DFT results

- spinel tricobalt tetrasulfide, (311) face, Co termination above 3 S, from the bulk band edges: r2SCAN meta-GGA CBM depth below vacuum 5.03 eV
- Ag2VO2(PO4) [C2/m], (20-1) surface, ending in Ag2O over 3 O, from the bulk band edges: r2SCAN meta-GGA CBM depth below vacuum 4.72 eV
- BaCr2(P2O7)2 [No. 2], (01-1) face, O (out of CrO) termination above Cr (out of CrO) and O, from the bulk band edges: r2SCAN+U CBM depth below vacuum 3.12 eV
- AgCd2GaO4 [No. 121], (100) face, thickness t = 7.7 Å: HSE06 hybrid DFT CBM depth below vacuum 5.94 eV
- sarcopside-type nickel(II) phosphate, (001) face, Ni termination above O, from the bulk band edges: HSE06 hybrid DFT CBM depth below vacuum 1.94 eV
- cristobalite-like germanium diselenide [No. 122], (112) face, 1.5 Se (out of 2 Se) termination above Ge, from the bulk band edges: HSE06 hybrid DFT CBM depth below vacuum 4.09 eV
- Li4SSe [No. 123], (101) face, thickness t = 6.7 Å: r2SCAN meta-GGA CBM depth below vacuum 0.93 eV
- CdHgTe2 [No. 156], (11-20) face, thickness t = 4.6 Å: HSE03 CBM depth below vacuum 3.29 eV
- RbCuO2 [Cmcm], (100) surface, 4.9 Å film: DFT-LDA CBM depth below vacuum 2.35 eV
- Sr2NbN3 [No. 15], (001) face, thickness t = 18.7 Å: TASK CBM depth below vacuum 0.81 eV
- C30H26Cu3N4O10 [No. 2], (01-1) face, H (out of CH) termination above H (out of CH2), a half-occupied layer of H, C, C (out of CH) and 2 H, from the bulk band edges: r2SCAN+rVV10 CBM depth below vacuum 4.00 eV
- SrAlSiH [P3m1], (11-20) surface, ending in SrAlSiH over SrAlSiH, from the bulk band edges: HSE06 hybrid DFT CBM depth below vacuum 3.14 eV
- La2MnVO6 [No. 14], (001) face, 2 O termination above MnV, from the bulk band edges: r2SCAN+U CBM depth below vacuum 3.78 eV
- YInO3 [P63cm], (21-30) surface, ending in In0.5O (out of YInO3) over half a plane of O, YIn0.5O (out of YInO), half a plane of O and YInO3, from the bulk band edges: HSE06 hybrid DFT CBM depth below vacuum 2.94 eV
- Ba6As2PN [No. 14], (011) face, a half-occupied layer of Ba termination above Ba, from the bulk band edges: HSE06 hybrid DFT CBM depth below vacuum 1.79 eV
- ZnGeN2 (zinc germanium nitride) [No. 14], (010) face, ZnGeN2 termination above ZnGeN2, from the bulk band edges: HSE06 hybrid DFT CBM depth below vacuum 3.59 eV
- Zn2FeAl3O8 [No. 166], (01-15) face, a half-occupied layer of Al termination above 2 O, from the bulk band edges: HSE06 hybrid DFT CBM depth below vacuum 3.71 eV
- Ag2ScGaSe4 [No. 82], (101) face, Se termination above Ga, from the bulk band edges: r2SCAN+rVV10 CBM depth below vacuum 4.42 eV
- InGa4P5 [No. 160], (11-20) face, thickness t = 7.8 Å: DFT-LDA CBM depth below vacuum 4.38 eV
- GaAl4PAs4 [No. 44], (010) face, thickness t = 10.0 Å: HSEsol CBM depth below vacuum 4.34 eV
- CuScS2 [No. 156], (10-12) face, S termination above Cu, from the bulk band edges: HSE06 hybrid DFT CBM depth below vacuum 3.67 eV
- YTaO4 (yttrium tantalate) [No. 109], (100) face, thickness t = 10.4 Å: rMS-RPBEl CBM depth below vacuum 3.35 eV
- InPS4 [No. 82], (112) face, S termination above 2 S, from the bulk band edges: HSE06 hybrid DFT CBM depth below vacuum 4.24 eV
- LaSi2P6 [No. 36], (130) face, P (out of LaSiP2) termination above P, 3 P, LaSiP (out of LaSiP2) and LaSiP, from the bulk band edges: r2SCAN meta-GGA CBM depth below vacuum 3.96 eV
- ferroelectric strontium bismuth niobate, (110) face, O termination above O, Bi and NbO, from the bulk band edges: r2SCAN meta-GGA CBM depth below vacuum 3.97 eV
- Ba5Bi3O [No. 140], (001) face, 0.5 Ba (out of 2 Ba) termination above BaBi2, from the bulk band edges: r2SCAN+rVV10 CBM depth below vacuum 1.83 eV
- ceria (cerium dioxide), (111) face, thickness t = 6.2 Å: HSE06 hybrid DFT CBM depth below vacuum 3.58 eV; vs experiment: CeO2 (Fm-3m): surface electron affinity = 4 eV (from conduction band minimum versus vacuum)
- Al2Ge2O7 [No. 15], (11-1) face, 2 O termination above AlO, from the bulk band edges: HSE06 hybrid DFT CBM depth below vacuum 3.37 eV
- ZnGeAsP [I212121], (110) surface, ending in ZnGeP2 over ZnGeAs2, from the bulk band edges: HSE06 hybrid DFT CBM depth below vacuum 3.82 eV
- Sr2CuF6 [No. 64], (100) face, a half-occupied layer of Cu termination above 2 F, from the bulk band edges: r2SCAN meta-GGA CBM depth below vacuum 5.30 eV
- Sr2CoF6 [No. 14], (10-2) face, F termination above F and Sr, from the bulk band edges: HSE06 hybrid DFT CBM depth below vacuum 1.98 eV
- Ca2PtRhO6 [No. 12], (001) face, O termination above Pt, from the bulk band edges: HSE06 hybrid DFT CBM depth below vacuum 6.04 eV